When V2MnAl in Immm is calculated with DFT-r2SCAN, the field gradient Vzz (V) is -1.46 ×10²¹ V/m², the field gradient's asymmetry (V) is 0.93, the quadrupole coupling size (V) is 1.84 MHz, the highest NQR line (V) is 0.358 MHz, the field gradient Vzz (Mn) is -3.74 ×10²¹ V/m² and the field gradient's asymmetry (Mn) is 0.31.